Computed values

LaRh2In (P4/mmm)
functional: r2SCAN meta-GGA
unit cell volume: 77.64 Å³
number of atoms in the cell: 4

Ag7Al2 (P-3m1)
functional: r2SCAN meta-GGA
unit cell volume: 150.9 Å³
number of formula units Z: 1

Ba2Sr2Ag (P4/mmm)
functional: DFT (PBEsol)
unit cell volume (Z = 1): 250.4 Å³
volume per atom: 50.09 Å³

SrCaZnAl (F-43m)
functional: r2SCAN meta-GGA
unit cell volume: 445.0 Å³
number of formula units Z: 4